DFT results

## Y2ZnSe (space group Cmcm)
r²SCAN results
elastic constant C44: 39.3 GPa
elastic constant C55: 74.3 GPa
elastic constant C66: 40.2 GPa

## MgAg2Zn2 (space group C2/m)
r²SCAN results
elastic constant C11: 142 GPa
elastic constant C12: 75.6 GPa
elastic constant C13: 46.0 GPa
elastic constant C22: 99.2 GPa
elastic constant C23: 68.6 GPa
elastic constant C33: 152 GPa

## Ge2O3 (space group R-3)
r2SCAN+rVV10 results
elastic constant C15: -4.2 GPa

## Sr4Sb6O19 (space group I23)
r²SCAN results
elastic constant C11: 207 GPa
elastic constant C12: 37.1 GPa
elastic constant C44: 34.4 GPa

## Ti8Ge2Sb (space group C2/m)
r²SCAN results
elastic constant C46: 12.5 GPa

## rubidium difluoroiodate (space group Pca21)
r²SCAN results
elastic constant C11: 34.9 GPa
elastic constant C12: 17.4 GPa
elastic constant C13: 9.3 GPa
elastic constant C22: 31.1 GPa
elastic constant C23: 21.0 GPa
elastic constant C33: 34.8 GPa

## Bi6CrO12 (space group R-3)
r²SCAN results
remark: elastically unstable
elastic constant C11: 108 GPa
elastic constant C12: 61.9 GPa
elastic constant C13: 48.5 GPa
elastic constant C33: 198 GPa
elastic constant C44: 9.6 GPa
elastic constant C14: 17.4 GPa

## La2Mg4RhAu (space group Amm2)
r²SCAN results
elastic constant C44: 20.9 GPa
elastic constant C55: 30.7 GPa
elastic constant C66: 44.2 GPa

## MnCrAsO6 (space group P42nm)
r2SCAN+U and HSE06 results
elastic constant C11: 315 GPa
elastic constant C12: 222 GPa
elastic constant C13: 153 GPa
elastic constant C33: 513 GPa
elastic constant C44: 151 GPa
elastic constant C66: 249 GPa

## Mg4Sb2O (space group I4/mmm)
r²SCAN results
elastic constant C11: 122 GPa
elastic constant C12: 27.3 GPa
elastic constant C13: 50.7 GPa
elastic constant C33: 119 GPa
elastic constant C44: 33.4 GPa
elastic constant C66: 47.5 GPa

## YAl3N4 (space group Cm)
r²SCAN results
elastic constant C46: -4.3 GPa

## Sc8P4S3 (space group C2/m)
r²SCAN results
elastic constant C46: 0.8 GPa

## AgCrHfSe4 (space group Imma)
r²SCAN results
elastic constant C44: 26.7 GPa
elastic constant C55: 29.6 GPa
elastic constant C66: 14.1 GPa

## BaMg2In2 (space group P4/nmm)
r²SCAN results
elastic constant C11: 59.8 GPa
elastic constant C12: 14.8 GPa
elastic constant C13: 27.7 GPa
elastic constant C33: 54.6 GPa
elastic constant C44: 21.1 GPa
elastic constant C66: 19.2 GPa

## Cu5Au (space group Cmmm)
r²SCAN results
elastic constant C11: 199 GPa
elastic constant C12: 141 GPa
elastic constant C13: 145 GPa
elastic constant C22: 196 GPa
elastic constant C23: 142 GPa
elastic constant C33: 200 GPa

## BaAgAuGeS4 (space group C2)
r2SCAN+rVV10 results
elastic constant C11: 86.7 GPa
elastic constant C12: 29.4 GPa
elastic constant C13: 37.6 GPa
elastic constant C22: 53.7 GPa
elastic constant C23: 28.0 GPa
elastic constant C33: 73.2 GPa